First-principles data

orthorhombic Ni2GaAl3O8 [C2221, orthorhombic] was studied in r2SCAN meta-GGA, where its shear strain at peak stress equals 22 % and its (001)[100] ideal shear strength equals 28.9 GPa.